Calculated properties

HgNiF6 (space group R-3) by r2SCAN+U → cell volume (hexagonal axes) 301.9 Å³, number of atoms in the cell 24, volume per atom 12.58 Å³
Al2W2O7 (space group C2/m, No. 12) by r2SCAN+SOC → cell volume 244.1 Å³, number of atoms in the cell 22
SrV2O6 (space group Pmn21) by r2SCAN+rVV10 → cell volume 288.2 Å³, number of atoms in the cell 18, volume per atom 16.01 Å³
KScSe2 (space group P-3m1, No. 164) by PBEsol → cell volume 102.3 Å³, number of atoms in the cell 4
Fe2IrNi (space group P2/m, No. 10) by LDA (remark: not the ground state) → cell volume (Z = 1) 45.19 Å³, volume per atom 11.30 Å³
Li2YBiI6 (space group P2_1/m, No. 11) by r2SCAN → cell volume (Z = 2) 748.2 Å³
Zn3HfO5 (space group Pca2_1, No. 29) by r2SCAN → cell volume (72 atoms) 860.4 Å³, volume per atom 11.95 Å³
VTe2 (space group P6_3mc, No. 186) by r2SCAN+rVV10 (remark: doubtful) → cell volume 159.0 Å³, number of atoms in the cell 6, volume per atom 26.50 Å³